Simulation summary

[DFT (r2SCAN)] Zn₇Ni₂La₃ in R3̄m: mean Bader basin volume (La) = 23.2 Å³, mean Bader basin volume (Ni) = 15.1 Å³, mean Bader basin volume (Zn) = 17.5 Å³
[DFT (r2SCAN)] Pd₅Sr₂Sb₂ in P4/mmm: mean Bader basin volume (Sr) = 18.3 Å³, mean Bader basin volume (Pd) = 22.2 Å³, mean Bader basin volume (Sb) = 24.9 Å³